YNi2Br6 in P-31m; r2SCAN+rVV10; conventional cell volume: 236.0 Å³; number of atoms in the cell: 9